First-principles data

HgBe2Te3 in Fdd2 (temperature: 900, bands: hse06, carriers: holes, doping: 19) was studied in AMSET without the carriers' screening of phonons (r²SCAN's bands fitted to HSE06's, with spin-orbit coupling), where its hole mobility at 900 K (AMSET) equals 20 cm² V⁻¹ s⁻¹, its second-best-axis μ<sub>p</sub> at 900 K computed with AMSET equals 19 cm² V⁻¹ s⁻¹, its polar optical phonon (POP) fraction of intrinsic hole scattering at 900 K equals 96 %, its hole POP scattering rate at 900 K (undoped crystal) equals 156.2 per ps, its hole mobility at p = 10¹⁹ cm⁻³ and 900 K (AMSET) equals 18 cm² V⁻¹ s⁻¹ and its hole conductivity σ<sub>p</sub> from AMSET (10¹⁹ holes/cm³, 900 K) equals 29 S/cm.
CdHg<sub>6</sub>Se<sub>7</sub> in R3m, no. 160 was studied in PET-MAD-S 1.6 (machine-learned potential) (remark: without LO-TO splitting), where its ω<sub>max</sub>(Γ) equals 182 cm⁻¹.
KAuAl<sub>2</sub>Te<sub>4</sub> in I4<sub>1</sub>/acd, no. 142 (temperature: 300) was studied in r2SCAN, where its lattice thermal conductivity κ<sub>L</sub> in the c direction at room temperature from the phonon BTE with the r2SCAN functional equals 0.38 W/m·K.
Within HSE06, LaCuOS in P4/nmm, no. 129 is found to have a calculated minimum direct band gap of 2.89 eV and a calculated band gap with SOC of 2.89 eV. In the lab, it shows a band gap of 3.1 eV (298 K) and a band gap of 3.1 eV (ZrCuSiAs type, direct).
Within r2SCAN, Sc<sub>3</sub>IrIn<sub>2</sub> in Cmmm, no. 65 is found to have a density of electronic states at ε<sub>F</sub> of 0.50 per eV per atom.
Within r²SCAN+rVV10, CaCeAc<sub>2</sub>P<sub>4</sub> in P2/m, no. 10 is found to have a cell volume per atom of 27.7 Å³/atom.
Within HSE06, PbSe in Cmcm is found to have a calculated 1L band gap of 1.85 eV.
Within r2SCAN, tin-119 Mössbauer spectra of La<sub>4</sub>SnGe in P2<sub>1</sub>/m, no. 11 is found to have a chemical isomer shift of tin relative to SnO<sub>2</sub> or CaSnO<sub>3</sub> of 1.84 mm/s, a tin quadrupole splitting Δ of -0.51 mm/s and a principal component of the electric field gradient at the tin site of 6.10 ×10²¹ V/m².
Ti4V2In3C3 in C2/c was studied in r2SCAN, where its E<sub>f</sub> equals -0.68 eV atom⁻¹.
CuZnGaF<sub>6</sub> in P-31c, no. 163 was studied in r2SCAN, where its free-carrier plasma frequency equals 0.39 eV, its Fermi-surface rms average of v<sub>F</sub> equals 1.47 ×10⁵ m/s, its ρ<sub>0</sub> × λ equals 753 ×10⁻¹⁶ Ω m², its smallest principal plasma frequency equals 0.37 eV, its largest principal plasma frequency equals 0.39 eV and its ρ<sub>0λ</sub> along the best axis equals 751 ×10⁻¹⁶ Ω m².
Chromium on the scandium site (CrSc) in YSc<sub>5</sub>N<sub>6</sub> in C2/m, no. 12 (site 4h at 0 0.17 0.5, in the growth that favours it most) was studied in r²SCAN with HSE06 band edges, where its ΔE<sub>f</sub>(q = +1) with the Fermi energy at the VBM equals 0.21 eV and its ΔE<sub>f</sub>(q = 0) with the Fermi energy at the VBM equals 0.35 eV.
C<sub>14</sub>H<sub>24</sub>Pb<sub>2</sub> in C2/m, no. 12 was studied in rVV10 (remark: without LO-TO splitting), where its ω<sub>max</sub>(Γ) equals 3114 cm⁻¹.